- monoclinic CuMg2O3 [No. 12], evaluated at temperature T = 300 K: DFT (r2SCAN) lattice thermal conductivity within one 100 nm grain (a) 9.3 W/(m K), lattice thermal conductivity within one 100 nm grain (b) 10 W/(m K), lattice thermal conductivity within one 100 nm grain (c) 9.8 W/(m K)
- monoclinic Mg2Ni3O8 [No. 12], evaluated at temperature T = 600 K: r2SCAN+U lattice thermal conductivity within one 100 nm grain (a) 5.5 W/(m K), lattice thermal conductivity within one 100 nm grain (b) 9.7 W/(m K), lattice thermal conductivity within one 100 nm grain (c) 9.5 W/(m K)
- PtSi3As2 [P1], at 300 K: DFT (r2SCAN) lattice thermal conductivity within one 100 nm grain (a) 8.2 W/(m K), lattice thermal conductivity within one 100 nm grain (b) 8.7 W/(m K), lattice thermal conductivity within one 100 nm grain (c) 8.1 W/(m K)
- rhombohedral Rb4LaCe3S8 [No. 166], evaluated at temperature T = 600 K: r2SCAN+rVV10 lattice thermal conductivity within one 100 nm grain (a) 1.6 W/(m K), lattice thermal conductivity within one 100 nm grain (b) 1.6 W/(m K), lattice thermal conductivity within one 100 nm grain (c) 0.95 W/(m K)
- rhombohedral Co3InSnS2 [No. 166], evaluated at temperature T = 600 K: DFT (r2SCAN) lattice thermal conductivity within one 100 nm grain (a) 2.6 W/(m K), lattice thermal conductivity within one 100 nm grain (b) 2.6 W/(m K), lattice thermal conductivity within one 100 nm grain (c) 1.4 W/(m K)
- monoclinic Ag2Nb4O11 [No. 9], evaluated at temperature T = 300 K: DFT (r2SCAN) lattice thermal conductivity within one 100 nm grain (a) 1.2 W/(m K), lattice thermal conductivity within one 100 nm grain (b) 1.5 W/(m K), lattice thermal conductivity within one 100 nm grain (c) 1.6 W/(m K)
- tetragonal Cu2InBSe4 [No. 82], evaluated at temperature T = 600 K: DFT (r2SCAN) lattice thermal conductivity within one 100 nm grain (a) 1.1 W/(m K), lattice thermal conductivity within one 100 nm grain (b) 1.1 W/(m K), lattice thermal conductivity within one 100 nm grain (c) 1.1 W/(m K)
- monoclinic Y2MnPdO6 [No. 14], evaluated at temperature T = 600 K: r2SCAN+U lattice thermal conductivity within one 100 nm grain (a) 2.1 W/(m K), lattice thermal conductivity within one 100 nm grain (b) 2.3 W/(m K), lattice thermal conductivity within one 100 nm grain (c) 1.9 W/(m K)
- monoclinic ordered Mg0.5Hg0.5Se [No. 8], evaluated at temperature T = 300 K: r2SCAN+rVV10 lattice thermal conductivity within one 100 nm grain (a) 0.46 W/(m K), lattice thermal conductivity within one 100 nm grain (b) 0.98 W/(m K), lattice thermal conductivity within one 100 nm grain (c) 0.45 W/(m K)
- monoclinic K3Tb(PO4)2 [No. 11], evaluated at temperature T = 600 K: DFT (r2SCAN) lattice thermal conductivity within one 100 nm grain (a) 0.70 W/(m K), lattice thermal conductivity within one 100 nm grain (b) 0.98 W/(m K), lattice thermal conductivity within one 100 nm grain (c) 0.88 W/(m K)
- monoclinic Ba2Ag(PO4)2 [No. 12], evaluated at temperature T = 300 K: DFT (r2SCAN) lattice thermal conductivity within one 100 nm grain (a) 2.0 W/(m K), lattice thermal conductivity within one 100 nm grain (b) 2.4 W/(m K), lattice thermal conductivity within one 100 nm grain (c) 1.9 W/(m K)
- Ca2ZnSnO5 [Cmc21], at 600 K: DFT (r2SCAN) lattice thermal conductivity within one 100 nm grain (a) 3.5 W/(m K), lattice thermal conductivity within one 100 nm grain (b) 1.6 W/(m K), lattice thermal conductivity within one 100 nm grain (c) 1.2 W/(m K)